compound; symmetry; system; theory; remark; result
TaWGaB2; Pmmn; neutral Ga vacancy; r2SCAN; -; change of the net moment by a vacancy 0.00 μB
tetragonal AsCuIn2Te2; I-4m2; temperature: 600 K; r2SCAN+rVV10; -; "lattice thermal conductivity (a) 4.2 W/(m K); lattice thermal conductivity (b) 4.2 W/(m K); lattice thermal conductivity (c) 2.9 W/(m K)"
ordered MoS0.5Se1.5; -; two-dimensional (2D) nanosheet; r2SCAN+D3(BJ); doubtful; electron affinity 4.23 eV
silicon (Si); -; P–Ga defect pair (PSi–GaSi); HSE06; -; net spin moment (charge 0) 0 μB